{"compound": "HfCoSn", "space_group": "P-62m", "method": "r2SCAN", "formation energy from the elements [eV atom⁻¹]": -0.38}
{"compound": "HgSn3SbP(1 0 -1) surface", "space_group": "P21/m", "system": "Hg-terminated, with Sn and SnSb beneath", "method": "r2SCAN+rVV10", "E_vac − E_F [eV]": 4.30}
{"compound": "In8TeS7", "space_group": "R3m", "method": "r2SCAN+rVV10", "calculated Kane energy at the minimum direct band gap [eV]": 2.28}
{"compound": "LaAu4In", "space_group": "F-43m", "method": "r2SCAN", "absorptive part of the interband relative permittivity at 3 eV": 12, "absorptive part of the interband relative permittivity at 5 eV": 5.3}
{"compound": "ZrNiAuSi2", "space_group": "I-4m2", "method": "r2SCAN", "unit-cell edge length a [angstrom]": 3.850, "c lattice constant [angstrom]": 10.30, "mass per unit volume [g cm⁻³]": 8.766, "average nearest-neighbour interatomic distance [angstrom]": 2.461, "mean interatomic distance between zirconium and its 16 nearest neighbouring atoms [angstrom]": 3.083}
{"compound": "MgRh2Zn2", "space_group": "P4/mbm", "system": "(100) surface, 3.4 Å film", "method": "PBEsol", "density of states within about 0.2 eV of the Fermi energy [states/eV per atom]": 0.618}
{"compound": "AlB2PAs2", "space_group": "Imm2", "system": "+1% uniaxial strain along [010]", "method": "r2SCAN", "calculated E_g (direct) [eV]": 1.590}
{"compound": "NaZrS2", "space_group": "R-3m", "method": "r2SCAN", "Bader partial charge averaged over Na sites [e]": 0.86, "Bader partial charge averaged over Zr sites [e]": 1.96, "Bader partial charge averaged over S sites [e]": -1.41}
{"compound": "ZnO", "space_group": "F-43m", "system": "Al on Zn's site, in the growth that favours it most", "method": "r2SCAN with HSE06 band edges", "remark": "further charges may be stable", "formation energy at the VBM for charge state +1 [eV]": -2.23}
{"compound": "Cu3O2(SeO4)", "space_group": "Cmc21", "method": "r2SCAN", "cell volume per atom [Å^3/atom]": 11.7}
{"compound": "Sc2PdCu2", "space_group": "I4/mmm", "method": "PET-OMat-S (machine-learned potential)", "wavenumber of the lowest-lying optical phonon at the Brillouin zone centre (negative if imaginary) [cm-1]": 106.2}
{"compound": "MgInAlS4", "space_group": "I-4", "system": "n-type carriers", "method": "r2SCAN+SOC", "maximum power factor divided by relaxation time at 900 K with a Seebeck coefficient magnitude of at least 100 μV/K [×10¹⁰ W/(m K² s)]": 11}
{"compound": "Sb2OSeS", "space_group": "P-1", "method": "HSE06+D3", "ε_∞": 9.32, "lowest optical phonon frequency at Γ [cm-1]": 43, "frequency of the highest optical mode at the Γ point (LO–TO splitting included) [cm-1]": 646, "in-plane birefringence": 0.460}
{"compound": "TlCuAsBr6", "space_group": "C2", "method": "r2SCAN+rVV10", "Cu-site μ_spin magnitude (incl. SOC) [μB]": 0.47}
{"compound": "MgFe3P2", "space_group": "C2/m", "method": "r2SCAN", "ρλ along the worst axis [×10⁻¹⁶ Ω m²]": 69.3, "transport spin polarisation [%]": -15}
{"compound": "ordered Mg0.5Cd0.25Zn0.25S", "space_group": "I-42m", "system": "cerium on the cadmium site (CeCd), under the most favorable growth conditions for the defect", "method": "r2SCAN with HSE06 band edges", "remark": "further charges may be stable", "formation energy at the VBM for charge state +2 [eV]": -0.89, "formation energy at the VBM for charge state +1 [eV]": -0.70, "formation energy at the VBM for charge state 0 [eV]": 2.63}